Crystal	Symmetry	Theory	Result
CaPt2Ge3	C2/m, no. 12	r²SCAN	plasma frequency 3.30 eV; rms Fermi velocity 4.87 ×10⁵ m/s; resistivity times mean free path 24.2 ×10⁻¹⁶ Ω m²; lowest plasma frequency 1.96 eV; highest plasma frequency 4.56 eV; resistivity times mean free path along best axis 13.8 ×10⁻¹⁶ Ω m²
Pd2Cd5In	P3m1	PET-OMat-S (machine-learned potential)	formation energy -0.3 eV/atom